First-principles data

the V-Fe-Pt compound VFe$_{5}$Pt$_{6}$ (Cmmm, #65) was studied in DFT-r2SCAN, where its conventional cell volume (24 atoms) equals 335.0 Å³ and its volume per atom equals 13.96 Å³.